Calculated properties

r2SCAN gives Cd2SiO4 (space group Fddd) an electron Frohlich coupling of 1.68, an electron polaron binding of 90 meV, an electron polaron mass of 0.43 m_e, a hole Frohlich coupling of 4.26, a hole polaron binding of 240 meV and a hole polaron mass of 6.1 m_e.

r2SCAN+rVV10 gives the (20-21) surface of ScZrS2 (space group P63/mmc) a work function of 4.00 eV.

r2SCAN predicts that GaZnAg2Cu (space group Imm2) has a shear modulus of 30.5 GPa, a Young's modulus of 83.3 GPa, a Poisson ratio of 0.37, a density of 8.88 g/cm³, a hydrostatic bulk modulus of 102 GPa and a universal anisotropy index of 3.3.

HSE06 gives Zn2Cu2LaB (space group P4/mmm) a formation energy of -0.09 eV per atom.

r2SCAN+U shifted to the HSE06 gap predicts that Tl4Ni7(PO4)6 (space group Cm) has a refractive index at 589 nm (perpendicular to the ab plane) of 1.92, a refractive index at 589 nm (along b) of 1.96 and a refractive index at 589 nm (along a) of 1.98.

PBEsol predicts that RuCr2 (space group P-3m1) (remark: doubtful) has a calculated band gap of 0.00 eV.

r2SCAN gives K3Bi2As3O12 (space group C2/c) an energy above hull of 0.0 meV/atom, a cohesive energy of 4.16 eV/atom, a density of 5.12 g/cm³ and a formation energy with spin-orbit coupling of -1.619 eV/atom.

r2SCAN+rVV10 shifted to the HSE06 gap gives Gd2PbI2 (space group P-3m1) a calculated onset above band gap of 0.50 eV, an onset of direct absorption at 10 per μm of 0.87 eV, a direct absorption at 589 nm of 21 per μm and an efficiency of an ideal solar cell 0.5 μm thick by direct absorption of 3.5 %.

r2SCAN gives Pt8In2As (space group P4/mmm) (remark: metallic, and in good metals electrons carry most of the heat) a bulk over shear modulus of 3.17, a longitudinal sound speed of 4.19 km/s, a transverse sound speed of 1.98 km/s, a mean sound speed of 2.22 km/s, a Debye temperature of 261 K and a minimum lattice thermal conductivity of 0.70 W/(m K).

HSE06 predicts that TlCoGaO4 (space group Imma) has a calculated band gap of 1.38 eV.

r2SCAN predicts that ScNi4In8 (space group I4/mmm) has a shear modulus of 41.0 GPa, a Young's modulus of 108 GPa, a Poisson ratio of 0.32, a density of 8.40 g/cm³, a hydrostatic bulk modulus of 98.6 GPa and a universal anisotropy index of 0.18.

HSE06 gives Mo2MnBaO8 (space group R-3) a calculated least direct gap of 3.90 eV.

r2SCAN gives Cs2Np3O8(SeO3)2 (space group P-1) a nearest neighbours (Se–O) of 1.69 Å, a nearest neighbours (Np–O) of 1.78 Å and a nearest neighbours (Cs–O) of 3.02 Å.

PBEsol+DMFT at 600 K with a fixed double counting, paramagnetic gives GaCr3N (space group P-4m2) a paramagnet's gap by DMFT of 0.0 eV, a mass enhancement by DMFT of 3.17, an electronic heat capacity coefficient γ by DMFT, per formula unit of 43.5 mJ/(mol K²), a largest instantaneous local moment along one axis by DMFT of 2.66 μB and a paramagnet's largest lasting local moment along one axis by DMFT of 1.70 μB.

PET-OMAD-S (machine-learned potential) predicts that InSc7 (space group Fm-3m) has a bulk modulus of 52 GPa.

r2SCAN+U predicts that CuMn2P3O12 (space group P-1) has an elastic constant (C45) of 3.7 GPa, an elastic constant (C46) of 9.4 GPa and an elastic constant (C56) of 11.4 GPa.